Computed values

With PBEsol, we obtain for monoclinic NiPdFe₃Co (space group Pm) a unit cell volume of 69.93 Å³ and a number of formula units Z of 1.

Calculations on orthorhombic PdAgTa (space group Ama2) with SevenNet-0 (machine-learned potential) yield a volume of the conventional unit cell (Z = 4) of 201.4 Å³ and a volume per atom of 16.78 Å³.